Simulation summary

Within r2SCAN, Ir<sub>2</sub>SrP<sub>2</sub> [P3<sub>2</sub>21, no. 154] is found to have a Frohlich coupling strength for holes of 0.144, a hole-polaron binding energy E<sub>b</sub> of 4.0 meV, a m* (hole polaron) of 0.49 m_0 and a mean energy of the longitudinal polar phonons of 28 meV. LiBaP [P63/mmc] was studied in r2SCAN+rVV10 and r2SCAN, where its Frohlich coupling strength for holes equals 1.28, its hole-polaron binding energy E<sub>b</sub> equals 40 meV, its m* (hole polaron) equals 0.61 m_0 and its mean energy of the longitudinal polar phonons equals 31 meV. Ba<sub>2</sub>SiSe<sub>2</sub>S<sub>2</sub> [P2<sub>1</sub>/m, no. 11] was studied in r2SCAN+rVV10 and r2SCAN, where its Frohlich coupling strength for holes equals 3.51, its hole-polaron binding energy E<sub>b</sub> equals 83 meV and its mean energy of the longitudinal polar phonons equals 22 meV. BeCdSi2As4 [I-4] was studied in r2SCAN, where its Frohlich coupling strength for holes equals 0.143, its hole-polaron binding energy E<sub>b</sub> equals 5.9 meV, its m* (hole polaron) equals 0.35 m_0 and its mean energy of the longitudinal polar phonons equals 41 meV.